DFT results

crystal & functional & orbital moment m$_{L}$ of the most magnetic atom calculated with r²SCAN [Bohr magnetons] \\
\hline
L10 FePd & r2SCAN with spin-orbit coupling in second variation & 0.055 \\